At the HSE06 level, Zn2CdP2 [P-3m1, #164] shows a calculated direct gap E_g^dir of 1.62 eV.
At the B3LYP level, periclase (magnesium monoxide) (at 1.5 gigapascals) shows a calculated energy gap of 7.0 eV. In experiments on MgO (Fm-3m) at ambient pressure, the band gap is 7.7 eV (approximate).
According to r²SCAN+rVV10, NiPbBr6 [P42/m, #84] has a mean atomic volume of 29 Å³ per atom.
According to r²SCAN+rVV10, BeHF [C2/m] has a mean atomic volume of 10 Å³ per atom.
At the PET-MAD, in a cluster expansion on structures that the potential relaxed and DFT didn't level, AlGaNa [P4/nmm, #129] (pair: Al Ga) shows a disordering temperature T_dis (MLIP-CE) of 2032 K, an antisite fraction at 1000 K from an MLIP-based cluster expansion of 4.9 % and a chemical ordering energy from a cluster expansion fitted to a machine-learning potential of 79 meV atom⁻¹.
At the PBEsol level, HgCdS2 [P3m1] (on the lattice of HgZnS2) shows an average nearest-neighbour interatomic distance of 2.423 Å and a mean Cd-site bond distance (CN = 4) of 2.422 Å.
At the PBE+D3 level, a two-dimensional structure of ordered Sn0.5Ge0.5SSe [Pm, #6] (N = 2 layers) (remark: doubtful) shows an E_vac − E_CBM of 5.9 eV.
At the WC+SOC level, alpha-elemental tin ((111) plane strained biaxially by -1.2%) shows a calculated energy gap of 0.0 eV. Measurements on unstrained Sn (α, Fd-3m) find a band gap of 0.0 eV (0 K).
At the LDA level, zinc-blende copper monoiodide shows a calculated largest E_g near the Fermi energy of 0.929 eV and a calculated gap between the highest occupied and lowest unoccupied levels of 0.929 eV. When it is measured, the band gap is 3.0 eV (approximate).
At the r²SCAN, with faces that a learned potential relaxed and DFT didn't level, GdOBr [P-6m2] (face: (0 0 1)) shows a 5 nm particle formation energy from slabs optimized with a machine learning potential rather than DFT of -2.831 eV per atom.
According to PET-OMAD-S (machine-learned potential), HfZrSiN3 [I4mm] has a mean atomic volume of 11 Å³ per atom.
At the revPBE level, ScInN2 [R3m] shows a hole eff. mass (directional harmonic avg.) of 0.950 m0.
At the PBEsol level, CuAu-ordered Ga0.5Al0.5N ((001) plane strained biaxially by -1%) shows a G_H of 111.1 GPa, an E_VRH of 282.0 GPa, an elastic stiffness c11 of 395.7 GPa, an elastic stiffness c12 of 55.92 GPa and an elastic stiffness c13 of 157.9 GPa.
At the r2SCAN level, Rh3ThB [Pm-3m, #221] shows a volumetric mass density of 11.91 g/cm^3, an atomization energy per atom of 6.62 eV per atom and a density of states at the Fermi energy of 0.08 per eV per atom.
At the r²SCAN with independent particles and HSE06's gap, where absorption reaches 1 per μm level, ordered Hf0.5Zr0.5OSe [R3, #146] (remark: by direct transitions alone, 0.49 eV above the indirect gap) shows a photon energy at which the absorption coefficient reaches 1 μm⁻¹ of 3.58 eV.
According to PBEsol, HfTiH4 [P4/mmm] has a mean atomic volume of 8 Å³ per atom.